When monoclinic Y₄NiSe₂S (P2/m) is calculated with DFT-r2SCAN, the Vzz(Ni) is -4.55 ×10²¹ V/m², the Ni-site field-gradient asymmetry parameter is 0.72, the Ni NQCC (absolute value) is 17.8 MHz, the maximum nickel nuclear quadrupole resonance (NQR) frequency is 9.66 MHz, the Vzz(S) is -1.01 ×10²¹ V/m² and the S-site field-gradient asymmetry parameter is 0.78.
When tetragonal lead titanium vanadium oxide (Pb₂TiVO₆) (I4mm) is calculated with r2SCAN+U, the conduction-band density-of-states effective mass is 9.7 m_0, the NC (300 K) is 7.6e+20 cm^-3, the energy difference from the first conduction band to the next with the same spin is 0.00 eV, the hole eff. mass is 6.7 m_0, the density of states effective mass of holes is 9.9 m_0 and the NV (300 K) is 7.8e+20 cm^-3.
We ran DFT-r2SCAN on trigonal Pu₂H₃Cl (P3̄m1) and found that its plasma energy ħω_p is 0.57 eV, its RMS Fermi velocity is 0.54 ×10⁵ m/s, its electrical resistivity times electron MFP is 102 ×10⁻¹⁶ Ω m², its lowest free-carrier plasma energy is 0.05 eV, its maximum plasma frequency is 0.69 eV and its resistivity × MFP along the best axis is 68.8 ×10⁻¹⁶ Ω m².
When a (0001) slab of hexagonal Sc₃In (outermost layer Sc₃In, subsurface Sc₃In) is calculated with DFT-r2SCAN, the specific surface energy is 1.2 J m⁻².
We ran r2SCAN+U on tetragonal radium cobalt fluoride (Ra₂CoF₆) (I4/mmm) and found that its size of the spin moment per cobalt atom with spin-orbit interaction included is 2.59 Bohr magnetons.
When the point defect Sb_{Sn} in tetragonal silver zinc tin sulfide (I4̄2m) is calculated with r2SCAN with HSE06 band edges, the ZPL energy for hole capture by the 0 charge state is 0.79 eV, the relaxation energy for hole capture in charge state 0 is 0.36 eV, the average phonon energy for hole capture in charge state 0 is 30 meV, the lower bound on the Huang–Rhys factor S for hole capture in charge state 0 is 11.9, the classical activation energy for non-radiative capture of a hole by the defect with charge 0 is 0.13 eV and the PL band maximum ħω_max for radiative capture of a VBM hole in charge state 0 is 0.43 eV.
We ran DFT-r2SCAN on tetragonal Th₂ScNi₂ intermetallic (P4/mbm) and found that its perceptual lightness L* is 81, its CIELAB red-green coordinate a* is 1, its CIE b* is 4 and its C* is 4.
We ran r2SCAN+U on monoclinic Mo₂O₄(SO₄) (P2₁) and found that its mean atoms-in-molecules (AIM) basin volume for Mo is 9.9 Å³, its mean atoms-in-molecules (AIM) basin volume for S is 3.5 Å³ and its mean atoms-in-molecules (AIM) basin volume for O is 15.5 Å³.